Simulation summary

r2SCAN+rVV10 predicts that monoclinic AuSbO (C2/c) has a theoretical density of 9.92 g/cc, a formation energy with respect to competing phases of 292 meV/atom, an energy of cohesion of 3.67 eV per atom and a N(EF) of 0.18 per eV per atom. r2SCAN gives tetragonal Ni4PtAl5 (P4/mmm) a theoretical density of 7.650 g/cc, an avg. NN distance rNN of 2.499 Å, a lattice parameter a of 2.900 Å, a unit-cell parameter c of 14.58 Å and an average of the 12 shortest interatomic distances from the Pt site of 2.729 Å. r2SCAN+rVV10 predicts that orthorhombic CsGe2Cl5 (Pmn21) has a theoretical density of 3.11 g/cc, a formation energy with respect to competing phases of 17 meV/atom and an energy of cohesion of 3.28 eV per atom. r2SCAN predicts that cubic TiMnPtGa (F-43m) has a theoretical density of 10.4 g/cc. r2SCAN+rVV10 gives triclinic PtSbI (P-1) a theoretical density of 8.52 g/cc, a formation energy with respect to competing phases of 34 meV/atom and an energy of cohesion of 3.80 eV per atom. r2SCAN predicts that orthorhombic FePt5Ga2 (Cmmm) has a theoretical density of 16.55 g/cc, a formation energy with respect to competing phases of 17 meV/atom, an energy of cohesion of 5.34 eV per atom and a N(EF) of 0.27 per eV per atom. r2SCAN gives CdHg2Zn2Se5 (R3m) a theoretical density of 6.492 g/cc, an avg. NN distance rNN of 2.551 Å, a lattice parameter a of 4.198 Å, a unit-cell parameter c of 52.25 Å and an average of the 4 shortest interatomic distances from the Se site of 2.588 Å. r2SCAN predicts that orthorhombic La2BiO2 (Ibam) has a theoretical density of 7.20 g/cc, a formation energy with respect to competing phases of -105 meV/atom and an energy of cohesion of 6.09 eV per atom.